First-principles data

| formula | system | method | interlayer binding energy E_b of the two sheets [J m-2] |
|---|---|---|---|
| SrH2S2 | sheet, two layers, parallel, H over Sr | LDA | 0.137 |